DFT results

At the LDA level, potassium pentaselenide (No. 12) shows a unit cell volume of 372.5 Å³ and a number of formula units Z of 2.
According to rev-vdW-DF2, BiSb3S3Te3 (No. 6) has a unit-cell volume (10 atoms) of 295.1 Å³ and a volume per atom of 29.51 Å³.
According to r2SCAN+rVV10, Cs3ScF6 (P4/mnc) has a unit cell volume (20 atoms) of 427.8 Å³.
According to r2SCAN+rVV10, Al2SeS2 (I41md) has a cell volume V of 480.8 Å³, a number of atoms in the cell of 20 and a volume per atom of 24.04 Å³.
At the MS2 level, hawleyite (cadmium sulphide) shows a cell volume V of 202.0 Å³ and a number of atoms in the cell of 8.
According to r²SCAN, SnFeF5 (No. 79) has a cell volume V of 218.7 Å³ and a number of atoms in the cell of 14.
According to r²SCAN, AgCuIn2S4 (I-42m) has a unit cell volume (16 atoms) of 364.5 Å³ and a volume per atom of 22.78 Å³.
At the GGA-PBE level, Zr2Ta2WRe (C2/m) shows a unit cell volume of 231.2 Å³, a number of formula units Z of 2 and a volume per atom of 19.27 Å³.
At the r2SCAN+U level, VMg2O4 (No. 141) shows a unit cell volume (Z = 4) of 288.7 Å³.
At the r²SCAN level, AlGaAs2 (No. 156) shows a volume of the conventional unit cell of 91.37 Å³, a number of atoms in the cell of 4 and a volume per atom of 22.84 Å³.
According to r2SCAN+U, Bi2CoMnO6 (R3) has a cell volume (hexagonal axes) of 361.5 Å³ and a number of atoms in the cell of 30.
At the r2SCAN+rVV10 level, Bi2Y3Sb (No. 164) shows a unit cell volume of 183.5 Å³, a number of formula units Z of 1 and a volume per atom of 30.58 Å³.
At the r2SCAN+rVV10 level, C14H12CdN8S2 (P-1) shows a volume of the unit cell of 419.9 Å³ and a number of formula units Z of 1.
According to GGA-PBEsol, PdB (No. 63) has a unit cell volume (Z = 4) of 81.14 Å³.
According to HSE, Ba2GeS4 (No. 11) has a cell volume of 394.7 Å³, a number of atoms in the cell of 14 and a volume per atom of 28.20 Å³.
According to r²SCAN, NbPbS3 (No. 3) has a cell volume V of 477.6 Å³ and a number of formula units Z of 4.
At the MACE-MPA-0 (machine-learned potential) level, Zr2LaNaO6 (No. 44) shows a unit cell volume (20 atoms) of 278.4 Å³ and a volume per atom of 13.92 Å³.
According to r2SCANh, HgNa2O2 (No. 70) has a unit-cell volume of 633.6 Å³ and a number of formula units Z of 8.
According to PBE+U, EuB2O4 (Pbcn) has a unit cell volume (Z = 4) of 359.8 Å³ and a volume per atom of 12.85 Å³.
At the r²SCAN level, Ti5Sb8 (No. 98) shows a unit cell volume of 1117 Å³ and a number of atoms in the cell of 52.
According to vdW-DF2, tetragonal FeTe (P4/nmm) has a unit cell volume (4 atoms) of 107.4 Å³.
At the r2SCAN+rVV10 level, TlGeI3 (No. 62) shows a unit-cell volume of 717.4 Å³ and a number of atoms in the cell of 20.
At the LDA level, TiRh4Al3 (P4/mmm) shows a conventional cell volume (Z = 1) of 105.7 Å³.
At the revPBE level, L12-ordered PtFe3 shows a unit cell volume of 53.43 Å³ and a number of atoms in the cell of 4.
At the r²SCAN level, Bi2OSe2 (No. 62) shows a unit cell volume (Z = 4) of 492.2 Å³ and a volume per atom of 24.61 Å³.
According to PET-MAD-S 1.6+D3(BJ) (machine-learned potential), K2PbSnAs2 (P3m1) has a unit-cell volume of 187.4 Å³, a number of atoms in the cell of 6 and a volume per atom of 31.23 Å³.
According to r²SCAN, Heusler Pd2YSb has a conventional cell volume of 310.7 Å³ and a number of atoms in the cell of 16.
At the PET-OMat-S (machine-learned potential) level, ζ-Mn2N (Pbcn) shows a unit cell volume (12 atoms) of 117.4 Å³ and a volume per atom of 9.784 Å³.
According to r²SCAN, CsH3P2O6 (P-1) has a volume of the unit cell of 343.7 Å³ and a number of atoms in the cell of 24.
According to HSE, Al2Ca5Sb6 (No. 55) has a volume of the conventional unit cell of 762.3 Å³ and a number of formula units Z of 2.
At the r²SCAN level, Al2Ra3Ge2 (No. 71) shows a unit cell volume (14 atoms) of 481.3 Å³.
At the r2SCAN+rVV10 level, LuHO (Pnma) shows a cell volume V of 133.0 Å³ and a number of atoms in the cell of 12.